Calculated properties

Calculations on Sr2OSe (P4/nmm, #129) with r2SCAN+rVV10 yield an average partial charge on strontium by Bader partitioning of 1.52 e, an average partial charge on oxygen by Bader partitioning of -1.51 e and an average partial charge on selenium by Bader partitioning of -1.53 e.